According to DFT-HSE06, Sn₂Si₂CGe₃ (Amm2) (uniaxial strain ∥ [001]: -1.5%) has a calculated E_gap of 0.00 eV.
According to DFT-HSE06, CuGePSe (R3m) (+1.5% biaxial strain in the (10-10) plane) has a calculated E_gap of 0.00 eV.
According to HSE06+D3, C6H3Cl3 (C2/c) (-0.8% biaxial strain in the (001) plane) has a calculated E_gap of 4.85 eV.
At the DFT-r2SCAN level, Al₂Zr (Cmmm) shows a calculated E_gap of 0.00 eV. When Al2Zr (P63/mmc) is measured, the band gap is 0 eV (a metal, no gap).
According to DFT-HSE06, Ga₂TeS₂ (I4₁md) has a calculated E_gap of 3.06 eV.
According to DFT-r2SCAN, BePo (P6₃mc) has a calculated E_gap of 2.11 eV.
At the HSE03 level, Cu₂SiO₄ (I-42d) (+0.8% biaxial strain parallel to (001)) (remark: doubtful) shows a calculated E_gap of 2.25 eV.
According to DFT-r2SCAN, Ag₂RuV (P4/nmm) has a calculated E_gap of 0.00 eV.